| Formula | Symmetry | System | Functional | Remark | Result |
|---|---|---|---|---|---|
| pyrite-type platinum pernitride | - | - | r²SCAN with HSE06 band edges | - | p-type doping limit above the VBM -1.42 eV; EC − EF at the n-type dopability limit -0.14 eV |
| YPtCu | P-6m2 | - | r2SCAN meta-GGA | - | calculated energy band gap 0.00 eV |
| La2YAg5 | I4/mmm | - | r2SCAN meta-GGA | - | V/N 24.2 A^3/atom |
| ZnCuLa2As2O2 | P-4m2, no. 115 | T = 300 K | r2SCAN meta-GGA | - | phonon frequency at 50% of cumulative κ_lat (grain size 100 nm) 79 cm-1; phonon frequency at 90% of cumulative κ_lat (grain size 100 nm) 374 cm-1 |
| GaPd6Ba2Si | C2/m, no. 12 | - | r2SCAN meta-GGA | - | ε1 at 633 nm 3.4; imaginary part of the dielectric function at 633 nm 17 |
| PuCu2Cl8 | P-1, no. 2 | - | r²SCAN+rVV10 | - | mh* (∥ layers) 4.7 m0; mh* (DOS) 4.2 m0; Nv at room temperature 2.2e+20 per cm³; energy separation to the next valence band of the same spin 0.06 eV; energy distance to the opposite-spin VBM 0.17 eV |
| Ga2CaBa2As4 | C2/m, no. 12 | - | r²SCAN+rVV10 | - | mean vibrational frequency 134 cm-1; equivalent Debye temperature for the first phonon frequency moment 256 K; width of the widest forbidden frequency range between phonon bands 12 cm-1; ZPVE 24.8 meV atom⁻¹; constant-volume specific heat capacity at 298 K 0.286 J g⁻¹ K⁻¹ |
| iron(II) sulfide | P-6m2, no. 187 | - | DFT-LDA | not the ground state | orbital magnetic moment of the most magnetic element 0.062 μ_B |
| Ta12MoO33 | C2 | - | r2SCAN meta-GGA | - | electronic dielectric constant 4.54; phonon contribution to the static permittivity 26.2; refractive index 2.13; optical anisotropy Δn 0.046; optical reflectivity at photon energies below Eg 0.130; electronic polarizability 82.0 Å³ per formula unit |
| NiFeNbSi2 | I-4m2, no. 119 | fixed ZrFeNiSi2 cell | r2SCAN meta-GGA | without LO-TO splitting | top zone-centre optical mode 526 cm-1 |
| SnCaSrN | Cmcm, no. 63 | (010) slab, terminated by half a layer of Sr, with N beneath | r2SCAN meta-GGA | - | work function 2.06 eV |
| CePb2LiS4 | P2/m, no. 10 | - | HSE06 hybrid DFT | - | calculated energy band gap 2.20 eV |
| amorphous Zr0.67Ta0.33Ox | - | - | r²SCAN+rVV10 | a learned potential made the glass | high-frequency dielectric constant 4.66; ε(0) 24.0 |
| RbKFeCl4 | P21 | - | HSE06 hybrid DFT | - | size of the largest magnetic moment inside any iron atomic sphere 3.48 μ_B |
| YPdIn | P-62m | - | r2SCAN meta-GGA | - | Y RMS displacement per axis at 298 K 0.093 Å; Pd RMS displacement per axis at 298 K 0.097 Å; In RMS displacement per axis at 298 K 0.095 Å |
| Ni9Mg3C2P | P-3m1, no. 164 | - | r2SCAN meta-GGA | - | electric field gradient Vzz at C -0.10 ×10²¹ V/m²; ηQ(C) 0.00; electric field gradient Vzz at P -5.08 ×10²¹ V/m²; ηQ(P) 0.00 |